Computed values

When a (101)-cut slab of As2 Ba1 Ru2 (≈8-Å-thick layer, indices in the ordered crystal's lattice basis) is calculated with r2SCAN, the average DOS within approximately ±0.2 eV of the Fermi level is 0.861 states/eV per atom.

When C2 N1 V1 Zr2 (#139) is calculated with PBEsol, the average DOS within approximately ±0.2 eV of the Fermi level is 0.542 states/eV per atom, the spin polarization ratio near the Fermi energy is 14.03 %, the GH is 172.0 GPa, the aggregate Young's modulus Y (VRH) is 418.9 GPa, the second-order elastic constant C11 is 432.0 GPa and the second-order elastic constant C12 is 172.9 GPa.

We ran r²SCAN+SOC on PdNiO2 (R-3m) (-1% biaxial strain in the (0001) plane) and found that its average DOS within approximately ±0.2 eV of the Fermi level is 0.572 states/eV per atom, its mean magnitude of the group velocity on the Fermi surface is 3.123 10⁵ m/s, its energy difference ΔE with respect to the unstrained lattice is 2.242 meV/atom and its direction-averaged in-plane stress σip (positive for tension) is -3.481 GPa.

We ran PBEsol on N4 Nb1 V1 Zr2 (#25) and found that its average DOS within approximately ±0.2 eV of the Fermi level is 0.557 states/eV per atom, its GH is 149.5 GPa, its aggregate Young's modulus Y (VRH) is 382.3 GPa, its Poisson's ratio (Hill) is 0.278, its longitudinal sound velocity vl (polycrystalline) is 8.088 km/s and its vt (polycrystal) is 4.482 km/s.